DFT results

Crystal, Symmetry, Case, Functional, Remark, Result
Y2MnIr3, P63/mmc, -, DFT-r2SCAN, -, logarithmic derivative of the magnetic moment with respect to volume 0.82; hydrostatic bulk modulus 167 GPa
alpha-aluminum oxide, -, complex of Al-site C and Al-site Ti, PBE0, C_Al–Ti_Al(0) has rearranged away from the named sites; C_Al–Ti_Al(-1) has rearranged away from the named sites, trap level E_t − E_v (0/−) 5.47 eV